DFT results

r²SCAN predicts that RbLu(NH2)4 (C2/c) has a me*[010] of 0.45 mₑ, an effective mass mn* for electrons 4° away from the a axis of 0.46 mₑ and a me* (4° from c*) of 0.49 mₑ.
r2SCAN+rVV10 gives Cs3Bi2NpS6 (C2/m) an effective mass mn* for electrons 5° away from the a axis of 0.51 mₑ, a me*[010] of 0.59 mₑ and a me* (5° from c*) of 4.4 mₑ.
r2SCAN+rVV10 predicts that AgNO2 (Imm2) has an electron effective mass me* along the c direction of 1.2 mₑ, a conduction-band effective mass along a of 1.5 mₑ and a me*[010] of 8.7 mₑ.
r2SCAN+rVV10 gives BaCd2P2 (P-3m1) a me* in the ab plane of 0.13 mₑ and an electron effective mass me* along the c direction of 3.5 mₑ.
r2SCAN+rVV10 predicts that TlGdSeS (R3m) has a me* in the ab plane of 1.6 mₑ and an electron effective mass me* along the c direction of 1.3 mₑ.
r2SCAN+rVV10 gives NaTl2F3 (Immm) a conduction-band effective mass along a of 0.15 mₑ, a me*[010] of 0.56 mₑ and an electron effective mass me* along the c direction of 2.2 mₑ.
r2SCAN+rVV10 predicts that Tl2USb2S6 (P-1) has an electron effective mass me* (2° off the b-axis) of 6.0 mₑ.
r²SCAN predicts that BaTaN2 (Cmce) has an electron effective mass me* along the c direction of 0.49 mₑ, a conduction-band effective mass along a of 0.68 mₑ and a me*[010] of 14 mₑ.
r2SCAN+U+rVV10 predicts that Cs2MnCl5 (I4mm) has a me* in the ab plane of 2.5 mₑ.
r²SCAN predicts that AuTc(PO4)2 (P-1) has an electron effective mass along an axis tilted 13 degrees from [10−1] of 3.4 mₑ, an effective electron mass at 16° to the b* axis of 5.6 mₑ and an electron effective mass along an axis tilted 27 degrees from [101] of 14 mₑ.
r2SCAN+rVV10 predicts that Cs2PdBr3F (Amm2) has a me*[010] of 0.55 mₑ, an electron effective mass me* along the c direction of 1.0 mₑ and a conduction-band effective mass along a of 19 mₑ.
r2SCAN+rVV10 predicts that Cd2SnCl8 (I-42m) has a me* in the ab plane of 0.58 mₑ and an electron effective mass me* along the c direction of 0.62 mₑ.
r²SCAN gives CsRbV2O6 (C2/c) an electron effective mass me* along the c direction of 1.8 mₑ, a me*[010] of 5.8 mₑ and a conduction-band effective mass along a of 9.5 mₑ.
r2SCAN+rVV10 predicts that BaAs (P-62m) has a me* in the ab plane of 0.93 mₑ and an electron effective mass me* along the c direction of 0.13 mₑ.
r²SCAN predicts that Pb4LuSb3O13 (R3m) has a me* in the ab plane of 0.37 mₑ and an electron effective mass me* along the c direction of 0.31 mₑ.
r²SCAN gives Ba2YScO5 (Cmc21) a conduction-band effective mass along a of 0.43 mₑ, an electron effective mass me* along the c direction of 0.72 mₑ and a me*[010] of 1.9 mₑ.